Calculated properties

| crystal | system | functional | hole mobility calculated with full matrix elements [cm² V⁻¹ s⁻¹] |
|---|---|---|---|
| CdI2-type tin diselenide | carriers: holes | full matrix elements in PBEsol, on HSE06's bands | 30 |